Calculated properties

With r2SCAN meta-GGA, we obtain for monoclinic Ag3Pd2Sr4 (space group C2/m) a Pd-site Vzz of 8.38 ×10²¹ V/m², an EFG asymmetry parameter η at the Pd site of 0.53, an absolute value of the nuclear quadrupole coupling constant of palladium of 134 MHz and a position of the highest-frequency peak in the palladium NQR spectrum of 38.2 MHz. Calculations on KLi2Bi3Se6 (space group C2/m) with r2SCAN+rVV10 yield a K-site Vzz of -0.95 ×10²¹ V/m², an EFG asymmetry parameter η at the K site of 0.67, an absolute value of the nuclear quadrupole coupling constant of potassium of 1.38 MHz, a position of the highest-frequency peak in the potassium NQR spectrum of 0.741 MHz, a Li-site Vzz of -0.055 ×10²¹ V/m² and an EFG asymmetry parameter η at the Li site of 0.61. Calculations on monoclinic RhMnO4 (space group P21/c) with r2SCAN+U yield a Mn-site Vzz of 1.94 ×10²¹ V/m², an EFG asymmetry parameter η at the Mn site of 0.45, an absolute value of the nuclear quadrupole coupling constant of manganese of 15.5 MHz, a position of the highest-frequency peak in the manganese NQR spectrum of 4.48 MHz, a Rh-site Vzz of -8.10 ×10²¹ V/m² and an EFG asymmetry parameter η at the Rh site of 0.43. Calculations on orthorhombic Mg2BaO3 (space group Immm) with r2SCAN meta-GGA yield a Ba-site Vzz of 13.2 ×10²¹ V/m², an EFG asymmetry parameter η at the Ba site of 0.14, an absolute value of the nuclear quadrupole coupling constant of barium of 75.0 MHz, a position of the highest-frequency peak in the barium NQR spectrum of 37.6 MHz, a Mg-site Vzz of -0.24 ×10²¹ V/m² and an EFG asymmetry parameter η at the Mg site of 0.43. Calculations on monoclinic Cs2KFeC6N6 (space group P21/c) with r2SCAN meta-GGA yield a Cs-site Vzz of -3.07 ×10²¹ V/m², an EFG asymmetry parameter η at the Cs site of 0.93, an absolute value of the nuclear quadrupole coupling constant of cesium of 0.255 MHz, a position of the highest-frequency peak in the cesium NQR spectrum of 0.049 MHz, a K-site Vzz of -0.44 ×10²¹ V/m² and an EFG asymmetry parameter η at the K site of 0.30. Calculations on rhombohedral Mn3Li2I8 (space group R-3m) with r2SCAN+U+rVV10 yield a Li-site Vzz of 0.00 ×10²¹ V/m², a Mn-site Vzz of -0.063 ×10²¹ V/m², an EFG asymmetry parameter η at the Mn site of 0.11, an absolute value of the nuclear quadrupole coupling constant of manganese of 0.504 MHz and a position of the highest-frequency peak in the manganese NQR spectrum of 0.151 MHz. Calculations on hexagonal In6ZnSb2 (space group P-62m) with r2SCAN+rVV10 yield a Zn-site Vzz of -0.93 ×10²¹ V/m², an EFG asymmetry parameter η at the Zn site of 0.00, an absolute value of the nuclear quadrupole coupling constant of zinc of 2.74 MHz, a position of the highest-frequency peak in the zinc NQR spectrum of 0.821 MHz, a Sb-site Vzz of -7.37 ×10²¹ V/m² and an EFG asymmetry parameter η at the Sb site of 0.00. Calculations on HgCdRe2O8 (space group C2/m) with r2SCAN+rVV10 yield a Cd-site Vzz of 5.36 ×10²¹ V/m², an EFG asymmetry parameter η at the Cd site of 0.40, an absolute value of the nuclear quadrupole coupling constant of rhenium of 24.8 MHz and a position of the highest-frequency peak in the rhenium NQR spectrum of 6.61 MHz. With r2SCAN meta-GGA, we obtain for rhombohedral AgNO3 (space group R3c) an O-site Vzz of 21.5 ×10²¹ V/m², an EFG asymmetry parameter η at the O site of 0.78, an absolute value of the nuclear quadrupole coupling constant of oxygen of 13.3 MHz and a position of the highest-frequency peak in the oxygen NQR spectrum of 3.65 MHz. With r2SCAN+rVV10, we obtain for Ta2WTe4Se2 (space group P3m1) a W-site Vzz of -21.6 ×10²¹ V/m² and an EFG asymmetry parameter η at the W site of 0.00. With r2SCAN meta-GGA, we obtain for orthorhombic Li3AsSe4 (space group Pmn21) an As-site Vzz of 0.55 ×10²¹ V/m², an EFG asymmetry parameter η at the As site of 0.98, an absolute value of the nuclear quadrupole coupling constant of arsenic of 4.11 MHz and a position of the highest-frequency peak in the arsenic NQR spectrum of 2.36 MHz. Calculations on orthorhombic Zn2Pt2La3Ge4 (space group Immm) with r2SCAN meta-GGA yield a Zn-site Vzz of -3.23 ×10²¹ V/m², an EFG asymmetry parameter η at the Zn site of 0.34, an absolute value of the nuclear quadrupole coupling constant of zinc of 9.54 MHz and a position of the highest-frequency peak in the zinc NQR spectrum of 2.80 MHz. Calculations on CaYAsSe (space group R3m) with r2SCAN+rVV10 yield a Ca-site Vzz of 0.00 ×10²¹ V/m², an Y-site Vzz of 0.87 ×10²¹ V/m², an EFG asymmetry parameter η at the Y site of 0.00, an As-site Vzz of 1.59 ×10²¹ V/m², an EFG asymmetry parameter η at the As site of 0.00 and an absolute value of the nuclear quadrupole coupling constant of arsenic of 11.9 MHz. With r2SCAN+U+rVV10, we obtain for monoclinic MnBr2·2H2O (space group C2/m) a Mn-site Vzz of -4.63 ×10²¹ V/m², an EFG asymmetry parameter η at the Mn site of 0.09, an absolute value of the nuclear quadrupole coupling constant of manganese of 37.0 MHz, a position of the highest-frequency peak in the manganese NQR spectrum of 11.1 MHz, an O-site Vzz of -16.0 ×10²¹ V/m² and an EFG asymmetry parameter η at the O site of 0.60. With r2SCAN meta-GGA, we obtain for hexagonal Sn3CoTi5 (space group P63/mcm) a Co-site Vzz of -4.17 ×10²¹ V/m², an EFG asymmetry parameter η at the Co site of 0.00, an absolute value of the nuclear quadrupole coupling constant of cobalt of 42.3 MHz, a position of the highest-frequency peak in the cobalt NQR spectrum of 9.07 MHz, a Sn-site Vzz of -11.9 ×10²¹ V/m² and an EFG asymmetry parameter η at the Sn site of 0.62. With r2SCAN+rVV10, we obtain for monoclinic C9H7AgBF4N7 (space group P21/m) an Ag-site Vzz of -14.7 ×10²¹ V/m², an EFG asymmetry parameter η at the Ag site of 0.95, a B-site Vzz of -0.109 ×10²¹ V/m², an EFG asymmetry parameter η at the B site of 0.08, an absolute value of the nuclear quadrupole coupling constant of boron of 0.107 MHz and a position of the highest-frequency peak in the boron NQR spectrum of 0.054 MHz. Calculations on orthorhombic Cu2PtSc (space group Pmmn) with r2SCAN meta-GGA yield a Sc-site Vzz of -1.35 ×10²¹ V/m², an EFG asymmetry parameter η at the Sc site of 0.38, an absolute value of the nuclear quadrupole coupling constant of scandium of 7.16 MHz, a position of the highest-frequency peak in the scandium NQR spectrum of 1.51 MHz, a Cu-site Vzz of 1.78 ×10²¹ V/m² and an EFG asymmetry parameter η at the Cu site of 0.32. Calculations on monoclinic Pd2Y3Ge4 (space group C2/m) with r2SCAN meta-GGA yield a Pd-site Vzz of 9.57 ×10²¹ V/m², an EFG asymmetry parameter η at the Pd site of 0.20, an absolute value of the nuclear quadrupole coupling constant of palladium of 153 MHz and a position of the highest-frequency peak in the palladium NQR spectrum of 45.5 MHz. Calculations on orthorhombic Zn5Ca (space group Cmcm) with r2SCAN meta-GGA yield a Ca-site Vzz of 1.51 ×10²¹ V/m², an EFG asymmetry parameter η at the Ca site of 0.08, an absolute value of the nuclear quadrupole coupling constant of calcium of 1.49 MHz and a position of the highest-frequency peak in the calcium NQR spectrum of 0.320 MHz. Calculations on tetragonal Rh3Ti2 (space group I4/mmm) with r2SCAN meta-GGA yield a Ti-site Vzz of 1.78 ×10²¹ V/m², an EFG asymmetry parameter η at the Ti site of 0.00, an absolute value of the nuclear quadrupole coupling constant of titanium of 10.6 MHz and a position of the highest-frequency peak in the titanium NQR spectrum of 2.28 MHz. With r2SCAN meta-GGA, we obtain for tetragonal ZnB2H8 (space group I4122) a Zn-site Vzz of 1.54 ×10²¹ V/m², an EFG asymmetry parameter η at the Zn site of 0.75, an absolute value of the nuclear quadrupole coupling constant of zinc of 4.53 MHz, a position of the highest-frequency peak in the zinc NQR spectrum of 1.25 MHz, a B-site Vzz of 0.96 ×10²¹ V/m² and an EFG asymmetry parameter η at the B site of 0.42. With r2SCAN meta-GGA, we obtain for tetragonal TiLi2K2S4 (space group P42/mcm) a K-site Vzz of 0.171 ×10²¹ V/m², an EFG asymmetry parameter η at the K site of 0.31, an absolute value of the nuclear quadrupole coupling constant of potassium of 0.249 MHz, a position of the highest-frequency peak in the potassium NQR spectrum of 0.127 MHz, a Li-site Vzz of 0.051 ×10²¹ V/m² and an EFG asymmetry parameter η at the Li site of 0.51. Calculations on monoclinic SnCs2Se4 (space group C2/m) with r2SCAN+rVV10 yield a Sn-site Vzz of -14.0 ×10²¹ V/m² and an EFG asymmetry parameter η at the Sn site of 0.31. With r2SCAN+rVV10, we obtain for monoclinic Cu2RbIBr2 (space group P21/m) a Rb-site Vzz of 1.84 ×10²¹ V/m², an EFG asymmetry parameter η at the Rb site of 0.00, an absolute value of the nuclear quadrupole coupling constant of rubidium of 5.94 MHz, a position of the highest-frequency peak in the rubidium NQR spectrum of 2.97 MHz, a Cu-site Vzz of 2.11 ×10²¹ V/m² and an EFG asymmetry parameter η at the Cu site of 0.70.